compound; functional; remark; high-frequency dielectric constant ε∞; static permittivity εs
glassy Sn0.8In0.12Si0.08O1.94; r²SCAN+rVV10; a learned potential made the glass; 4.11; 14.4
glassy Ti0.35Zr0.06Te0.59O2; r²SCAN+rVV10; a learned potential made the glass; 4.85; 23.6
glassy SiZrAlOxNy (Si:Zr:Al = 54:25:21, O:N = 49:51); r²SCAN+rVV10; a learned potential made the glass; 4.04; 11.6
glassy SiMgOxNy (Si:Mg = 69:31, O:N = 36:64); r²SCAN+rVV10; a learned potential made the glass; 3.50; 9.24
glassy Ga0.17As0.48Se0.35; r²SCAN+rVV10; "a learned potential made the glass; the alloy has partly unmixed"; 9.80; 15.3
glassy Al0.35Si0.35K0.25Sr0.05O1.4; r²SCAN+rVV10; "a learned potential made the glass; the cells have voids"; 2.32; 7.01
glassy In0.7Si0.21Zn0.09O1.56; r²SCAN+rVV10; a learned potential made the glass; 3.88; 13.5
amorphous In68Ge19Zn13 oxide; r²SCAN+rVV10; a learned potential made the glass; 4.23; 15.2
glassy Si0.67Al0.33O1.835; r²SCAN+rVV10; a learned potential made the glass; 2.20; 4.38
glassy Si0.67Ba0.33O1.67; r²SCAN+rVV10; a learned potential made the glass; 2.67; 8.89
amorphous Ta54Si25Zr21 oxide; r²SCAN+rVV10; a learned potential made the glass; 3.77; 14.7
glassy SiCaOxNy (Si:Ca = 62:38, O:N = 82:18); r²SCAN+rVV10; a learned potential made the glass; 2.85; 9.33
glassy Si0.58Al0.33Ca0.09O1.745; r²SCAN+rVV10; a learned potential made the glass; 2.40; 5.89